Simulation summary

* V4WRh5 (No. 47): r2SCAN meta-GGA formation energy relative to the convex hull 51 meV per atom, cohesive energy E_c 5.73 eV per atom, N(E_F) 0.87 per eV per atom, unenhanced Sommerfeld coefficient γ 20.4 mJ/(mol K²), density ρ 10.91 g cm⁻³, formation energy per atom including spin-orbit coupling -0.339 eV per atom
* VCr2Rh5 (No. 139): PBEsol+DMFT Sommerfeld constant 59.472 mJ/(mol K²)
* Sc2MnAg (No. 123): r2SCAN meta-GGA formation energy relative to the convex hull 34 meV per atom, cohesive energy E_c 3.70 eV per atom, N(E_F) 0.88 per eV per atom, unenhanced Sommerfeld coefficient γ 8.28 mJ/(mol K²), density ρ 5.34 g cm⁻³
* PtNi7 (No. 187), +0.5% [11-20] uniaxial strain: PBEsol+DMFT Sommerfeld constant 137.44 mJ/(mol K²)
* LaPdTl (No. 189): r2SCAN meta-GGA formation energy relative to the convex hull 0.0 meV per atom, cohesive energy E_c 4.12 eV per atom, N(E_F) 0.71 per eV per atom, unenhanced Sommerfeld coefficient γ 5.04 mJ/(mol K²), density ρ 10.11 g cm⁻³, formation energy per atom including spin-orbit coupling -0.779 eV per atom
* La3Au2Zn (Cmmm): r2SCAN meta-GGA formation energy relative to the convex hull 39 meV per atom, cohesive energy E_c 4.02 eV per atom, N(E_F) 0.70 per eV per atom, unenhanced Sommerfeld coefficient γ 9.96 mJ/(mol K²), density ρ 9.05 g cm⁻³, formation energy per atom including spin-orbit coupling -0.686 eV per atom
* Rb3ZnBr6 (Cmc21): r2SCAN+rVV10 formation energy relative to the convex hull 87 meV per atom, cohesive energy E_c 2.77 eV per atom, N(E_F) 0.05 per eV per atom, unenhanced Sommerfeld coefficient γ 1.3 mJ/(mol K²), density ρ 3.41 g cm⁻³
* Sc4PS3 (No. 221): r2SCAN meta-GGA mean coefficient of linear thermal expansion at T = 300 K 11.13 10⁻⁶/K, mean Gruneisen parameter ⟨γ⟩ (300 K) 1.697, heat capacity at constant pressure (300 K) 184.00 J/(mol K), entropy at 298.15 K 200.64 J/(mol K)